First-principles data

Compound & Symmetry & Case & Functional & Remark & Result \\
\hline
Sr$_{2}$CaP$_{2}$ & Cmc2$_{1}$, #36 & at T = 300 K & r²SCAN+rVV10 & - & lattice thermal conductivity (a) 2.4 W/(m K); lattice thermal conductivity (b) 1.8 W/(m K); lattice thermal conductivity (c) 1.8 W/(m K) \\
CsIOF$_{4}$ & Pnma, #62 & - & r2SCAN meta-GGA & - & energy above hull 0.0 meV/atom; cohesive energy 3.09 eV/atom; density 4.06 g/cm³; formation energy with spin-orbit coupling -1.892 eV/atom \\
Ba$_{2}$Sr$_{2}$As$_{2}$O & I4/mmm, #139 & - & r²SCAN and r²SCAN+rVV10 & - & electronic permittivity 7.21; ionic permittivity 19.0; refractive index 2.69; birefringence 0.184; reflectance below the gap 0.209; electronic polarisability 33.0 Å³ per formula unit \\
Rh2ZnAl & P4/mmm & - & r2SCAN meta-GGA & - & width of hyperbolic range 0.00 eV; mean interband ε2 from 800 to 2500 nm 16 \\
CaY$_{2}$GaO & P4/mmm, #123 & - & r2SCAN meta-GGA & - & colour CIELAB (L*) 79; colour CIELAB (a*) -3; colour CIELAB (b*) 4; colour CIELAB (C*) 5 \\
CuGaSnS$_{4}$ & I-4, #82 & - & r²SCAN+rVV10 & - & energy of formation -0.59 eV/atom \\
Sr$_{6}$PbO$_{8}$ & Fm-3m, #225 & - & HSE06 hybrid DFT & - & volume 17.6 Å³/atom \\
ErCl$_{3}$ & C2/m, #12 & - & revPBE+D3 & 4f levels left out & theoretical least direct gap 4.80 eV \\
Mg$_{2}$Cr$_{3}$O$_{8}$ & P-1, #2 & - & r²SCAN+U & - & magnetisation 0.52 T \\
BaSrZn$_{2}$Si$_{2}$ & P-3m1, #164 & - & PET-OMat-S (machine-learned potential) & - & bulk modulus 45 GPa \\
Sc$_{3}$Cu$_{8}$Ag & P3m1, #156 & - & r2SCAN meta-GGA & - & mean Bader charge (Sc) 1.55 e; mean Bader charge (Cu) -0.52 e; mean Bader charge (Ag) -0.45 e \\
InGe2NbO8 & I-4m2 & - & PET-OMat-S (machine-learned potential) & - & volume 11.9 Å³/atom \\